| formula | space group | functional | cohesive energy with spin-orbit coupling [eV/atom] |
|---|---|---|---|
| monoclinic HfRb3S3 | C2/m | r²SCAN+rVV10 | 4.07 |
| YTaON2 | Pnma | r²SCAN | 7.00 |
| orthorhombic Mg2O5W | Cmcm | r²SCAN | 5.81 |
| monoclinic IrO6Rb5 | C2/m | r²SCAN | 3.56 |
| monoclinic Na2O6OsRu | P21/c | r²SCAN | 4.73 |
| monoclinic Mg2N6Ta2Ti | C2/m | r²SCAN | 6.02 |
| orthorhombic LaHfO2N (lanthanum hafnium oxynitride) | I212121 | r²SCAN | 7.17 |
| orthorhombic HfN3Ta | Pnma | r²SCAN | 7.06 |